Simulation summary

We ran OFR2 on HfGeO4 in I41/amd and found that its unit-cell volume is 275.7 Å³ and its number of atoms in the cell is 24. When trigonal Rb4TiPtH12 in P-3m1 is calculated with DFT (PBEsol), the unit-cell volume is 278.0 Å³, the number of atoms in the cell is 18 and the volume per atom is 15.44 Å³.